Nb3Al2C (#213) by r2SCAN, harmonic => lowest Γ-point optical phonon frequency (r2SCAN, negative if imaginary) 143 cm-1, largest vibrational wavenumber at the Brillouin-zone centre (r2SCAN, LO shift omitted) 665 cm-1, min. cell-doubling phonon freq. (r2SCAN, imaginary as negative) 99 cm-1, max. imag. phonon freq. (r2SCAN, listed as negative, 0 if none) 0 cm-1, highest frequency in the r²SCAN phonon dispersion 670 cm-1, average phonon frequency (r2SCAN) 289 cm-1
B1 tantalum carbide by r2SCAN, harmonic => lowest Γ-point optical phonon frequency (r2SCAN, negative if imaginary) 541 cm-1, largest vibrational wavenumber at the Brillouin-zone centre (r2SCAN, LO shift omitted) 541 cm-1, min. cell-doubling phonon freq. (r2SCAN, imaginary as negative) 75 cm-1, max. imag. phonon freq. (r2SCAN, listed as negative, 0 if none) 0 cm-1, highest frequency in the r²SCAN phonon dispersion 676 cm-1, average phonon frequency (r2SCAN) 370 cm-1